Calculated properties

Task: estimate the DFT-HSE06 result for Te on Ga's site in amorphous Ga2O3 (mean over sites) (remark: this method failed its lab check; a learned potential made the glass).
Answer: effective on-site correlation energy U at charge +2 -0.92 eV and effective on-site correlation energy U at charge +1 3.04 eV

Task: estimate the DFT-HSE06 result for O-site Si (SiO) in amorphous lanthanum-aluminum-oxygen (20 at.% La, 20 at.% Al and 60 at.% O) (mean over sites) (remark: this method failed its lab check; a learned potential made the glass).
Answer: effective on-site correlation energy U at charge +1 -0.56 eV, effective on-site correlation energy U at charge 0 0.87 eV and effective on-site correlation energy U at charge -1 -0.65 eV

Q: What does DFT-HSE06 give for S on O's site in amorphous La2Hf2O7 (mean over sites) (remark: this method failed its lab check; a learned potential made the glass)?
A: The effective on-site correlation energy U at charge +1 is -1.43 eV and the effective on-site correlation energy U at charge 0 is 3.55 eV.

Q: What does DFT-HSE06 give for O-site Cl (ClO) in amorphous germanium-oxygen (33.3 at.% Ge and 66.7 at.% O) (mean over sites) (remark: this method failed its lab check; a learned potential made the glass; only 1 of 6 sites gave a value)?
A: The effective on-site correlation energy U at charge 0 is -0.39 eV.

Q: What does DFT-HSE06 give for C on O's site in amorphous Y2O3 (mean over sites) (remark: this method failed its lab check; a learned potential made the glass)?
A: The effective on-site correlation energy U at charge +1 is 0.50 eV, the effective on-site correlation energy U at charge 0 is 0.05 eV and the effective on-site correlation energy U at charge -1 is 0.12 eV.

Q: What does DFT-HSE06 give for O-site C (CO) in amorphous indium-gallium-zinc-oxygen (14.3 at.% In, 14.3 at.% Ga, 14.3 at.% Zn and 57.1 at.% O) (mean over sites) (remark: this method failed its lab check; a learned potential made the glass)?
A: The effective on-site correlation energy U at charge +1 is -0.05 eV, the effective on-site correlation energy U at charge 0 is 0.38 eV and the effective on-site correlation energy U at charge -1 is -0.29 eV.

Q: What does DFT-HSE06 give for interstitial Pt in amorphous La2Si2O7 (mean over sites) (remark: this method failed its lab check; a learned potential made the glass)?
A: The effective on-site correlation energy U at charge +2 is 2.31 eV, the effective on-site correlation energy U at charge +1 is -0.76 eV and the effective on-site correlation energy U at charge 0 is 2.54 eV.

Task: estimate the DFT-HSE06 result for C on O's site in amorphous In2O3 (mean over sites) (remark: this method failed its lab check; a learned potential made the glass; only 3 of 6 sites gave a value).
Answer: effective on-site correlation energy U at charge -1 -0.77 eV